DFT results

r2SCAN gives La2Co3O7 (P2_1, monoclinic) a volume of 13.8 Å³ per atom. PET-MAD-S 1.6 (machine-learned potential) predicts that Ta3MoN2 (P3m1, trigonal) has a volume of 13.1 Å³ per atom. PBEsol predicts that Cd3S2Te (C2/c, monoclinic) has a volume of 22.2 Å³ per atom. optB86b-vdW gives ordered K1.5Na0.5Bi (P-3m1, trigonal) a volume of 43.0 Å³ per atom. r2SCAN+rVV10 predicts that SrSn6 (R-3m, rhombohedral) has a volume of 34.6 Å³ per atom. r2SCAN predicts that Rh4PtZn5 (P4/mmm, tetragonal) has a volume of 13.4 Å³ per atom. r2SCAN+D4 predicts that SrGaB2O6 (R-3, rhombohedral) (ε_biax = -1% in the (0001) plane) has a volume of 11.2 Å³ per atom. r2SCAN gives In4GaAs3Sb2 (R3m, rhombohedral) (under an applied pressure of 1.5 GPa) a volume of 29.2 Å³ per atom.